When $\mathrm{H_{i}}$–$\mathrm{Ga_{Si}}$ in 4H-SiC is calculated with DFT-HSE06, the E$_b$ (positive if bound) for $\mathrm{Ga_{Si}}^{-}$ + $\mathrm{H_{i}}^{+}$ -> ($\mathrm{Ga_{Si}}$-$\mathrm{H_{i}}$)$^{0}$ is 1.22 eV and the E$_b$ (positive if bound) for $\mathrm{Ga_{Si}}^{-}$ + $\mathrm{H_{i}}^{-}$ -> ($\mathrm{Ga_{Si}}$-$\mathrm{H_{i}}$)$^{2-}$ is -0.43 eV.
We ran DFT-HSE06 on $\mathrm{H_{i}}$–$\mathrm{v_{O}}$ in bixbyite In$_2$O$_3$ (Ia$\bar{3}$) and found that its E$_b$ (positive if bound) for Fermi level at the host's own trapped hole's level is -0.54 eV and its E$_b$ (positive if bound) for E$_F$ = E$_v$ + E$_g$/2 is -0.54 eV.
When Al on Si's site next to interstitial Ni in diamond cubic Si (Fd-3m) is calculated with DFT-r2SCAN, the E$_b$ (positive if bound) for $\mathrm{Al_{Si}}^{-}$ + $\mathrm{Ni_{i}}^{0}$ -> ($\mathrm{Al_{Si}}$-$\mathrm{Ni_{i}}$)$^{-}$ is 0.11 eV.
We ran PBE0 on $\mathrm{Sb_{Sn}}$–$\mathrm{N_{O}}$ in rutile SnO$_2$ and found that its E$_b$ (positive if bound) for $\mathrm{N_{O}}^{0}$ + $\mathrm{Sb_{Sn}}^{+}$ -> ($\mathrm{N_{O}}$-$\mathrm{Sb_{Sn}}$)$^{+}$ is 0.09 eV and its E$_b$ (positive if bound) for $\mathrm{N_{O}}^{-}$ + $\mathrm{Sb_{Sn}}^{+}$ -> ($\mathrm{N_{O}}$-$\mathrm{Sb_{Sn}}$)$^{0}$ is 0.82 eV.
We ran DFT-HSE06 on $\mathrm{F_{i}}$–$\mathrm{As_{Si}}$ in α-quartz SiO$_2$ (P3$_2$21) (remark: the host may rearrange around As_Si–F_i(-2); F_i can rearrange into a lower defect) and found that its E$_b$ (positive if bound) for n-type limit, E$_F$ = E$_c$ is -0.47 eV.
We ran DFT-r2SCAN on F on O's site next to Zr on Y's site in cubic Y2O3 (Ia-3) and found that its E$_b$ (positive if bound) for $\mathrm{F_{O}}^{+}$ + $\mathrm{Zr_{Y}}^{+}$ -> ($\mathrm{F_{O}}$-$\mathrm{Zr_{Y}}$)$^{2+}$ is -0.40 eV, its E$_b$ (positive if bound) for $\mathrm{F_{O}}^{0}$ + $\mathrm{Zr_{Y}}^{+}$ -> ($\mathrm{F_{O}}$-$\mathrm{Zr_{Y}}$)$^{+}$ is 0.15 eV, its E$_b$ (positive if bound) for $\mathrm{F_{O}}^{-}$ + $\mathrm{Zr_{Y}}^{+}$ -> ($\mathrm{F_{O}}$-$\mathrm{Zr_{Y}}$)$^{0}$ is 0.52 eV, its E$_b$ (positive if bound) for $\mathrm{F_{O}}^{-}$ + $\mathrm{Zr_{Y}}^{0}$ -> ($\mathrm{F_{O}}$-$\mathrm{Zr_{Y}}$)$^{-}$ is 0.33 eV and its E$_b$ (positive if bound) for $\mathrm{F_{O}}^{-}$ + $\mathrm{Zr_{Y}}^{-}$ -> ($\mathrm{F_{O}}$-$\mathrm{Zr_{Y}}$)$^{2-}$ is 0.14 eV.
When C on B's site next to Mg on B's site in h-BN (P63/mmc) is calculated with PBE0 (remark: C_B–Mg_B(-2) has rearranged away from the named sites), the E$_b$ (positive if bound) for $\mathrm{C_{B}}^{-}$ + $\mathrm{Mg_{B}}^{-}$ -> ($\mathrm{C_{B}}$-$\mathrm{Mg_{B}}$)$^{2-}$ is 0.99 eV.
When $\mathrm{W_{Hf}}$–$\mathrm{Sn_{Hf}}$ in monoclinic HfO$_2$ (P2$_1$/c) is calculated with PBE0, the E$_b$ (positive if bound) for $\mathrm{Sn_{Hf}}^{0}$ + $\mathrm{W_{Hf}}^{2+}$ -> ($\mathrm{Sn_{Hf}}$-$\mathrm{W_{Hf}}$)$^{2+}$ is 0.25 eV, the E$_b$ (positive if bound) for $\mathrm{Sn_{Hf}}^{0}$ + $\mathrm{W_{Hf}}^{+}$ -> ($\mathrm{Sn_{Hf}}$-$\mathrm{W_{Hf}}$)$^{+}$ is 0.11 eV, the E$_b$ (positive if bound) for $\mathrm{Sn_{Hf}}^{0}$ + $\mathrm{W_{Hf}}^{0}$ -> ($\mathrm{Sn_{Hf}}$-$\mathrm{W_{Hf}}$)$^{0}$ is 0.05 eV, the E$_b$ (positive if bound) for $\mathrm{Sn_{Hf}}^{2-}$ + $\mathrm{W_{Hf}}^{0}$ -> ($\mathrm{Sn_{Hf}}$-$\mathrm{W_{Hf}}$)$^{2-}$ is 0.15 eV and the E$_b$ (positive if bound) for $\mathrm{Sn_{Hf}}^{2-}$ + $\mathrm{W_{Hf}}^{-}$ -> ($\mathrm{Sn_{Hf}}$-$\mathrm{W_{Hf}}$)$^{3-}$ is -0.38 eV.